Computed values

| crystal | symmetry | theory | mean distance from the Zn site to its 18 nearest neighbours [Å] |
|---|---|---|---|
| ZnPt$_2$Si$_2$ | C2/m, no. 12 | DFT (r2SCAN) | 3.220 |